Simulation summary

Al₂O₄Pb (Ama2, No. 40) by r²SCAN → ρ_calc 5.42 g/cm³, formation energy with respect to competing phases 5 meV/atom, cohesive energy 5.77 eV atom⁻¹; vs experiment: Al2O4Pb (P21): density 5640 kg/m³
Br₆K₂LiSc (Fm3̄m, No. 225) by r2SCAN+rVV10 → ρ_calc 3.45 g/cm³, cohesive energy 3.57 eV atom⁻¹